Simulation summary

CsRbGa2Br8 in R-3 | r²SCAN+rVV10 | unit cell volume (hexagonal axes, 36 atoms): 1301 Å³
Mo4Ag in I4/m | HISS | unit cell volume (10 atoms): 157.0 Å³
orthorhombic CsDyZnTe₃ in No. 63 | r2SCAN meta-GGA | unit cell volume: 882.5 Å³ | number of formula units Z: 4
tetragonal PbBi in No. 123 | DFT (PBE) | unit cell volume (2 atoms): 64.43 Å³ | volume per atom: 32.21 Å³
orthorhombic KBiTi₂O₆ in No. 51 | r2SCAN meta-GGA | unit cell volume: 260.4 Å³ | number of atoms in the cell: 20
cubic MnFe₂Co in No. 225 | r2SCAN meta-GGA | unit cell volume (16 atoms): 193.1 Å³ | volume per atom: 12.07 Å³
tetragonal YMn₈Ga₄ in No. 119 | r2SCAN meta-GGA | unit cell volume (26 atoms): 414.7 Å³
YIrAl in Pnma | r2SCAN meta-GGA | unit cell volume (Z = 4): 229.1 Å³
trigonal Rh₃Ag₂Sb in No. 164 | PET-OMAD-S (machine-learned potential) | unit cell volume (6 atoms): 92.62 Å³
orthorhombic Ga₃InNAs₃ in No. 25 | PET-OMat-S (machine-learned potential) | unit cell volume (8 atoms): 171.8 Å³
hexagonal MoP in No. 194 | DFT (PBEsol) | unit cell volume (Z = 2): 56.67 Å³
monoclinic Sr₂Lu₂Cu₂Se₃S₃ in No. 8 | DFT (PBEsol) | unit cell volume: 517.7 Å³ | number of formula units Z: 2
LiPbF3 in Pm-3m | r2SCAN meta-GGA | unit cell volume (Z = 1): 57.80 Å³
α-Ti₃C₂Si | r2SCAN meta-GGA | unit cell volume (Z = 2): 144.1 Å³
rhombohedral ordered Mg₂NBr₀.₅I₀.₅ in No. 166 | r2SCAN meta-GGA | unit cell volume (hexagonal axes): 393.3 Å³ | number of atoms in the cell: 24
orthorhombic ZnO in No. 36 | DFT (PBE) | unit cell volume (Z = 4): 99.30 Å³ | volume per atom: 12.41 Å³
trigonal ordered Cd₀.₅Zn₀.₅S in No. 156 | r2SCAN meta-GGA | unit cell volume: 89.61 Å³ | number of atoms in the cell: 4
TiIr2Ga in I4/mmm | PET-OMat-S (machine-learned potential) | unit cell volume: 117.0 Å³ | number of atoms in the cell: 8
tetragonal Ba₂UMnS₂O₄ in No. 139 | r2SCAN meta-GGA | unit cell volume (20 atoms): 385.1 Å³
SrCaSn2O6 in Fm-3m | PBE+D3 | unit cell volume: 550.8 Å³ | number of formula units Z: 4
trigonal MgSrAu₂Zn₂ in No. 164 | vdW-DF-C09 | unit cell volume: 121.3 Å³ | number of atoms in the cell: 6 | volume per atom: 20.21 Å³
rhombohedral ScTiN₂ in No. 166 | r²SCAN+rVV10 | unit cell volume (hexagonal axes): 122.9 Å³ | number of atoms in the cell: 12
triclinic C₅H₁₂Br₃Cu₂N in No. 2 | r²SCAN+rVV10 | unit cell volume (46 atoms): 513.4 Å³ | volume per atom: 11.16 Å³
orthorhombic Mg₅Pd₆As in No. 65 | r2SCAN meta-GGA | unit cell volume: 375.4 Å³ | number of formula units Z: 2 | volume per atom: 15.64 Å³